First-principles data

Formula; Symmetry; Theory; Volume [Å³ per atom]
V4W3; C2/m, monoclinic; DFT-PBEsol; 14
Bi15Po2O16Cl15; P4mm, tetragonal; r2SCAN+rVV10; 19